Formula & Case & Functional & Lattice thermal conductivity [W/m·K] & Phonon thermal conductivity of the isotopically pure crystal [W/m·K] & Phonon thermal conductivity for a grain size of 100 nm [W/m·K] & Lattice thermal diffusivity α$_{L}$ [mm²/s] & C$_{V}$ [MJ/(m³ K)] & C$_{v}$-weighted anharmonic phonon linewidth as % of frequency \\
\hline
β-K$_{2}$AgF$_{4}$ & at 300 K & r²SCAN & 1.3 & 1.3 & 1.1 & 0.59 & 2.19 & 6.4 \\